Simulation summary

formula, space group, functional, remark, result
VB on GaN (0001), -, r2SCAN with HSE06 band edges, this method failed its lab check, n-type SBH 0.39 eV; p-type SBH 2.77 eV
ScCmCl6, "C2, No. 5", r2SCAN+rVV10 shifted to the HSE06 gap, -, "threshold energy for direct absorption of 1 per micrometer 5.23 eV; theoretical absorption onset energy minus bandgap 0.25 eV; threshold energy for direct absorption of 10 per micrometer 5.52 eV; coefficient of direct absorption for 589 nm light 0.00 per μm; ideal solar cell efficiency η (thickness L = 0.5 μm, direct absorption) 0.0 %"
WMo, Amm2, HSE06, -, theoretical band gap 0.00 eV
Rb2NaSnOF5, "I4mm, No. 107", r2SCAN, -, mean atomic volume 16.3 Å³ per atom